First-principles data

Cu2BS3 (space group Cc) by r2SCAN → volume per atom 15.2 A^3/atom